Computed values

r²SCAN predicts that Ta10Ga6N in P-31m has a permittivity at 633 nm (ε1) of 9.4 and a permittivity at 633 nm (ε2) of 24.
r2SCAN+U shifted to the HSE06 gap predicts that MgMnF6 in P-31c, #163 has a refractive index at long wavelengths of 1.60, an electronic permittivity of 2.57, a refractive index at 589 nm of 1.63, a birefringence at long wavelengths of 0.005, a birefringence at 589 nm of 0.005 and a Abbe number of 36.
r²SCAN gives Cu3Au-type Pt3Zn an absorption of a small sphere in water (400 to 700 nm) of 14 μm²/μm³ and an absorption of a small sphere in water (700 to 1350 nm) of 3.9 μm²/μm³.
r²SCAN predicts that Co8Cu in I4/mmm has a density of 9.06 g/cm³, a cohesive energy of 4.58 eV/atom and a states at Fermi level of 0.62 per eV per atom.
r2SCAN+D3 gives amorphous Ge14Ga12Se74 (remark: a learned potential made the glass) a formation energy of -0.218 eV/atom.
r²SCAN gives Y3Co3Ga8 in Immm, #71 a formation energy of -0.51 eV per atom.
r²SCAN predicts that ThAl in Cmcm, #63 has a sizes of spin moments (with spin-orbit coupling, Th) of 0.14 μB.
r2SCAN with HSE06 band edges predicts that a Ge interstitial (Ge(i)) in Sr2GeO4 (strontium orthogermanate) in Pna21, #33 (in the growth regime where the defect forms most readily) (remark: further charges may be stable) has a formation energy with Fermi level at valence band top (charge +4) of -6.38 eV, a formation energy with Fermi level at valence band top (charge +3) of -4.17 eV, a formation energy with Fermi level at valence band top (charge +2) of -2.38 eV, a formation energy with Fermi level at valence band top (charge +1) of 1.25 eV and a formation energy with Fermi level at valence band top (charge 0) of 4.29 eV.
r2SCAN+rVV10 gives a-Ge50As12Te38 (remark: a learned potential made the glass) a density of 5.39 g/cm³.
r²SCAN predicts that CaY2S4 in Cmcm, #63 has a mean electron effective mass of 0.61 electron masses.
r2SCAN+rVV10 gives F-43m InSb(110)/Fd-3m Ge(110) a work of separation of 1.16 J/m², a shortest distance across of 2.59 Å and an interface dipole of -0.44 eV.
r²SCAN predicts that Y5Se7 in C2/m (on the lattice of Y5S7) has a density of states within about 0.4 eV of the Fermi level of 0.190 states/eV per atom.
r²SCAN predicts that Ag2Cr2USe6 in C2/m has a formation energy of -0.83 eV per atom.
SG4 gives Ag6Zn in C2/m, #12 a formation energy of -0.02 eV per atom.
HSE gives Al2SiTe in Pna21, #33 a calculated band gap of 1.62 eV.
r²SCAN predicts that LuBiO3 in R-3, #148 has a static dielectric constant of 28.1.
GGA-PBEsol predicts that Fe5CoPd2Ni2 in P4/mmm, #123 (+2% biaxial strain parallel to (001), zero out-of-plane strain) has a mean distance to the nearest neighbour of 2.534 Å, a shortest distance from Fe to its first shell of neighbours of 2.446 Å and a longest distance from Fe to its first shell of neighbours of 2.680 Å.
r²SCAN gives Zr4Ru2In5 in P2/m a unscreened plasma energy of free electrons of 3.02 eV, a least unscreened plasma energy over polarisations of 2.43 eV, a lowest plasmon of 13.96 eV, a sunlight absorbed by an opaque piece of 42 %, a daylight through a 10 nm film of 21 % and a width of hyperbolic range of 0.00 eV.
r²SCAN predicts that MgO (magnesia) in P63mc, #186 has a mean Bader basin volume (Mg) of 5.1 Å³ and a mean Bader basin volume (O) of 18.7 Å³.
r²SCAN predicts that Ca substituting for Ba in LiBa2RuO6 in Fm-3m (1 in 8) has a density of states within about 0.4 eV of the Fermi level of 0.368 states/eV per atom, a spin polarisation near the Fermi level of 72.56 %, a net spin moment of the cell of 3.964 μB and a largest spin moment on one atom of 0.606 μB.
r²SCAN predicts that VCo4Ni2 in P1, #1 has a plasma frequency of 2.70 eV, a rms Fermi velocity of 1.88 ×10⁵ m/s, a resistivity times mean free path of 15.6 ×10⁻¹⁶ Ω m², a lowest plasma frequency of 2.44 eV, a highest plasma frequency of 3.08 eV and a resistivity times mean free path along best axis of 12.7 ×10⁻¹⁶ Ω m².
MACE-MPA-0 (machine-learned potential) gives Ca2PtO4 in Cmmm a bulk modulus of 97 GPa.
r²SCAN predicts that ZnSb2O(PO4)2 in P212121, #19 has an energy above hull of 43 meV/atom, a cohesive energy of 4.72 eV/atom, a density of 4.15 g/cm³ and a formation energy with spin-orbit coupling of -1.936 eV/atom.
r2SCAN+rVV10 gives P-3m1 PdTe2(0001)/P-62m CaAgP(10-10) a shortest distance across of 2.57 Å and an interface dipole of 1.13 eV.
r²SCAN gives CaPt2Zn in R-3m, #166 a reflectance (450 nm) of 57 %, a reflectance (550 nm) of 52 %, a reflectance (633 nm) of 51 % and a reflectance (650 nm) of 53 %.
r²SCAN gives K4TlY3O8 in R-3m a mean electron effective mass of 0.42 electron masses.
r²SCAN gives cassiterite (stannic oxide) a mean linear thermal expansion (100 K) of 0.7 ppm/K, a mean linear thermal expansion (200 K) of 2.2 ppm/K, a mean linear thermal expansion (300 K) of 3.5 ppm/K, a mean linear thermal expansion (400 K) of 4.2 ppm/K, a mean linear thermal expansion (500 K) of 4.6 ppm/K and a mean linear thermal expansion (700 K) of 5.0 ppm/K. Measurements on it find a linear thermal expansion coefficient of 3.53 10⁻⁶/K.
r²SCAN gives SmLa2O4Cl in P4/mmm a density of states within about 0.2 eV of the Fermi level of 0.611 states/eV per atom, a spin polarisation near the Fermi level of 100 %, an elastic constant C11 of 134.3 GPa, an elastic constant C12 of 73.45 GPa, an elastic constant C13 of 19.53 GPa and an elastic constant C33 of 73.70 GPa.
r2SCAN+U gives RbPuO4 in P21/c, #14 a mean Bader charge (Rb) of 0.90 e, a mean Bader charge (Pu) of 2.79 e and a mean Bader charge (O) of -0.92 e.
HSE predicts that MgSrAu2Zn2 in P-3m1, #164 (remark: doubtful: it includes the strain energy of another functional's geometry) has a formation energy of -0.51 eV per atom.
r²SCAN predicts that Ag2CrTi2S6 in C2/m has a formation energy of -1.05 eV per atom.
HSE06+BSE predicts that AgCN in P6mm has a binding energy of the lowest direct exciton of 0.721 eV, an energy of the lowest bright exciton of 3.453 eV and a refractive index at 589 nm with excitons of 2.126. Experimentally, AgCN (R3m) has a refractive index of 1.94 (at 589 nm, greatest principal value).